Computed values

Formula; Space group; Theory; Magnetisation μ_0M [T]; Spin polarisation P(E_F) [%]
CeCoSi; P4/nmm, No. 129; DFT (r2SCAN); 0.078; 37